DFT results

CaLa2SnC (space group P4/mmm) by r²SCAN -> E_form -0.59 eV atom⁻¹